First-principles data

- Co2Rh2IrPt2 in C2/m: r2SCAN meta-GGA DOS at the Fermi level 1.08 per eV per atom
- MgZn₃Al₃ intermetallic in P6₃/m: r2SCAN meta-GGA DOS at the Fermi level 0.37 per eV per atom
- silver indium selenide (AgInSe₂) in P3m1: r2SCAN+rVV10 DOS at the Fermi level 0.18 per eV per atom
- BaZn₂ intermetallic in C2/c: r2SCAN meta-GGA DOS at the Fermi level 0.54 per eV per atom
- LaPd2Zn2 in I4/mmm: r2SCAN meta-GGA DOS at the Fermi level 0.46 per eV per atom
- barium silver antimonide (Ba₂AgSb₂) in C2/m: r2SCAN+rVV10 DOS at the Fermi level 0.013 per eV per atom
- SrVCoAs2 in I-4m2: r2SCAN meta-GGA DOS at the Fermi level 0.45 per eV per atom
- BaSr₂Ca₁₀ intermetallic in Fmmm: r2SCAN meta-GGA DOS at the Fermi level 0.95 per eV per atom
- Zr2RhPt9 in P4/mmm: r2SCAN meta-GGA DOS at the Fermi level 0.73 per eV per atom
- LaGa2Al3 in C2/m: r2SCAN meta-GGA DOS at the Fermi level 0.37 per eV per atom
- Zn₄In intermetallic in Cmcm: r2SCAN meta-GGA DOS at the Fermi level 0.32 per eV per atom
- Sc₄Pt₃ intermetallic in R3̄: r2SCAN meta-GGA DOS at the Fermi level 0.67 per eV per atom